Computed values

Compound & Symmetry & Theory & Result \\
\hline
monoclinic Rb$_2$H$_4$AsPO$_8$ & #5 & DFT-PBEsol & volume of the conventional unit cell 435.7 Å³; number of atoms in the cell 32; volume per atom 13.62 Å³ \\
trigonal ScAl$_2$Si$_2$ & #164 & DFT (r2SCAN) & unit cell volume (5 atoms) 92.25 Å³ \\
hexagonal ScInAl & #187 & DFT (r2SCAN) & cell volume V (Z = 1) 61.02 Å³ \\
rhombohedral dibismuth triselenide & - & PBE+D3(BJ) & cell volume V (hexagonal axes) 422.9 Å³; number of formula units Z 3 \\